| crystal | symmetry | theory | largest spin magnetic moment in an atom-centered sphere [μB] |
|---|---|---|---|
| NbY6O12 | R-3 | r²SCAN | 0.41 |
| Ni3Fe3Si2 | Pmmm | r²SCAN | 2.59 |
| Sc7Ge2Te2 | Imm2 | r²SCAN | 0.41 |
| CoPd3Cu2 | P4/mmm | r²SCAN | 2.26 |